Simulation summary

| formula | space group | functional | result |
|---|---|---|---|
| trigonal Bi2O2S | P-3m1 | DFT (PBEsol) | unit cell volume 91.17 Å³; number of atoms in the cell 5 |
| orthorhombic KAg(NO3)F | Imm2 | r2SCAN meta-GGA | unit cell volume 418.6 Å³; number of formula units Z 4 |
| hcp Ru | - | BLYP | unit cell volume (2 atoms) 28.90 Å³ |
| orthorhombic BeGePAs | I212121 | DFT (PBEsol) | unit cell volume (Z = 4) 294.0 Å³; volume per atom 18.38 Å³ |
| monoclinic TaNiPt | P21/m | r2SCAN meta-GGA | unit cell volume 88.02 Å³; number of formula units Z 2 |
| tetragonal CaYSe2 | P4/mmm | MS0 | unit cell volume (4 atoms) 99.76 Å³ |
| rhombohedral Pb3CuRu4O14 | R-3m | r2SCAN meta-GGA | unit cell volume (hexagonal axes, Z = 3) 796.0 Å³ |
| trigonal Zn4S3Te | P3m1 | Stillinger-Weber (force field) | unit cell volume 177.6 Å³; number of formula units Z 1; volume per atom 22.19 Å³ |